formula, symmetry, functional, remark, result
NH4Li(NH3)4PNH2S3·NH3, "P-1, No. 2", r2SCAN+rVV10, -, elastic constant (C44) 10.1 GPa; elastic constant (C55) 7.0 GPa; elastic constant (C66) 5.5 GPa; elastic constant (C14) 2.1 GPa; elastic constant (C15) 0.3 GPa; elastic constant (C16) -1.2 GPa
BaGaAl, P-6m2, DFT (r2SCAN), -, nearest neighbours (Ga–Al) 2.59 Å; nearest neighbours (Ba–Ga) 3.65 Å
AgHf, "Pmma, No. 51", r2SCAN+SOC, doubtful: it includes the strain energy of another functional's geometry, formation energy 0.11 eV/atom
Re4Zr9P, "P6_3/mmc, No. 194", DFT (r2SCAN), -, states at Fermi level with spin-orbit coupling 0.94 per eV per atom